{"formula": "Au₄Cu₃Pd", "sg": "P4/mmm", "xc": "DFT (r2SCAN)", "cell volume V [Å³]": 119.4, "number of formula units Z": 1}
{"formula": "TlAgTe", "sg": "P6̄m2", "xc": "DFT-PBEsol", "unit cell volume (3 atoms) [Å³]": 86.85}
{"formula": "Au3GaAl8", "sg": "I4/mmm", "xc": "DFT (r2SCAN)", "cell volume V (Z = 2) [Å³]": 433.0, "volume per atom [Å³]": 18.04}
{"formula": "CdZnSe2", "sg": "I-42d", "xc": "hybrid DFT (HSE06)", "unit cell volume [Å³]": 413.9, "number of atoms in the cell": 16}
{"formula": "Ba2SiO3(CO3)", "sg": "P21", "xc": "DFT (r2SCAN)", "volume of the unit cell (Z = 2) [Å³]": 312.4}
{"formula": "YCoB₂O₆", "sg": "R3̄", "xc": "DFT-PBE", "unit cell volume (hexagonal axes, Z = 3) [Å³]": 298.8}
{"formula": "ZnNaP", "sg": "P4/nmm", "xc": "LAK", "cell volume V (Z = 2) [Å³]": 113.0}
{"formula": "Hf₂GeSiO₈", "sg": "I4̄m2", "xc": "DFT-PBE", "unit cell volume [Å³]": 274.0, "number of formula units Z": 2}
{"formula": "Na₃ICl₂", "sg": "C2/c", "xc": "DFT-PBE", "unit-cell volume (Z = 4) [Å³]": 778.1, "volume per atom [Å³]": 32.42}
{"formula": "Ti₂PSe₂", "sg": "R3̄m", "xc": "r2SCAN+D3(BJ)", "volume of the unit cell (hexagonal axes) [Å³]": 283.6, "number of atoms in the cell": 15}
{"formula": "Al₅Fe", "sg": "Pmma", "xc": "MACE-MPA-0 (machine-learned potential)", "volume of the conventional unit cell [Å³]": 180.8, "number of atoms in the cell": 12}
{"formula": "AgIr", "sg": "P4/mmm", "xc": "TPSS", "remark": "doubtful", "cell volume V (Z = 1) [Å³]": 31.30}
{"formula": "AuPtCr", "sg": "P4mm", "xc": "DFT-PBE", "unit cell volume [Å³]": 93.66, "number of formula units Z": 2, "volume per atom [Å³]": 15.61}
{"formula": "PtMgLiSb", "sg": "F4̄3m", "xc": "DFT-PBE", "conventional cell volume [Å³]": 284.6, "number of atoms in the cell": 16, "volume per atom [Å³]": 17.79}
{"formula": "RhSeI", "sg": "P21/m", "xc": "SevenNet-0+D3(BJ) (machine-learned potential)", "remark": "doubtful: it relaxed to a cell whose proportions differ from the given one's by over 8%", "unit cell volume [Å³]": 146.3, "number of formula units Z": 2}
{"formula": "RhW₅Nb₆", "sg": "Immm", "xc": "DFT (r2SCAN)", "cell volume V (Z = 2) [Å³]": 400.6}